Calculated properties

La2(SO4)3 (space group C2/c), (20-1) surface, ending in half a plane of O over O, La, O, O, S, O, SO2, O, S, O, O, La, O, 2 O and O, from the bulk band edges / DFT (r2SCAN) / surface ionization energy: 8.08 eV
Ag2BrI, sheet, two layers, parallel, I over a hollow / HSE06@PBE (remark: doubtful) / ionization energy: 6.78 eV
Ba2Ag2Te3 (space group C2/m), (10-1) surface / r²SCAN+rVV10 / surface ionization energy: 4.31 eV
stannite CuZn<sub>2</sub>InSe<sub>4</sub>, (110)-oriented surface, terminated by Se over 2 Zn, from the bulk band edges / hybrid DFT (HSE06) / surface ionization energy: 5.91 eV